DFT results

formula; space group; theory; E_BP − E_CBM (shifted) [eV]
BaSiS3; P21/c; derived from HSE06 and from an estimate of the branch point (r2SCAN+rVV10); -2.053